Calculated properties

HSEsol gives columbite MnNb2O6 a unit cell volume of 412.2 Å³, a number of atoms in the cell of 36 and a volume per atom of 11.45 Å³.
DFT-LDA predicts that Pb2SeS (space group P-4m2) has a volume of the unit cell of 142.4 Å³, a number of atoms in the cell of 4 and a volume per atom of 35.60 Å³.
r2SCAN meta-GGA gives Zn2SeTe (space group P4/mmm, #123) a volume of the conventional unit cell of 84.89 Å³ and a number of formula units Z of 1.
r2SCAN meta-GGA predicts that FeB-type HfSi has a volume of the conventional unit cell of 135.4 Å³ and a number of atoms in the cell of 8.
GFN1-xTB (tight binding) gives aluminum gallium arsenide (AlGa5As6) (space group P31m, #157) a unit cell volume (12 atoms) of 283.3 Å³.
r2SCAN meta-GGA gives strontium nickel carbide (SrNi2C2) (space group I4/mmm, #139) a unit-cell volume (10 atoms) of 127.7 Å³ and a volume per atom of 12.77 Å³.
r2SCAN+rVV10 gives RbKFe2S4 (space group C2) a volume of the unit cell of 402.2 Å³ and a number of formula units Z of 2.
r2SCAN+rVV10 gives alpha-CaAlF5 a unit cell volume of 361.5 Å³ and a number of atoms in the cell of 28.